When Ni₁₃Rh₂ (P1̄) is calculated with r2SCAN, the convex hull distance ΔE_hull is 7 meV per atom, the atomisation energy per atom is 4.75 eV atom⁻¹, the total DOS at the Fermi energy is 1.01 per eV per atom, the bare Sommerfeld coefficient is 35.7 mJ/(mol K²) and the density is 9.69 g/cm^3.
When MnPt₂Rh₅ (I4/mmm) is calculated with r2SCAN, the convex hull distance ΔE_hull is 91 meV per atom, the atomisation energy per atom is 5.36 eV atom⁻¹, the total DOS at the Fermi energy is 1.21 per eV per atom, the bare Sommerfeld coefficient is 22.80 mJ/(mol K²), the density is 14.14 g/cm^3 and the formation energy per atom including spin-orbit coupling is -0.136 eV atom⁻¹.
When AlAu₃Sr₂Zn₄ (P4̄m2) is calculated with r2SCAN, the convex hull distance ΔE_hull is 39 meV per atom, the atomisation energy per atom is 2.83 eV atom⁻¹, the total DOS at the Fermi energy is 0.48 per eV per atom, the bare Sommerfeld coefficient is 11.3 mJ/(mol K²), the density is 8.38 g/cm^3 and the formation energy per atom including spin-orbit coupling is -0.512 eV atom⁻¹.
When Cu7Au3Ga4 (C2/m) is calculated with r2SCAN, the convex hull distance ΔE_hull is 58 meV per atom, the atomisation energy per atom is 3.56 eV atom⁻¹, the total DOS at the Fermi energy is 0.28 per eV per atom, the bare Sommerfeld coefficient is 9.1 mJ/(mol K²), the density is 11.14 g/cm^3 and the formation energy per atom including spin-orbit coupling is -0.079 eV atom⁻¹.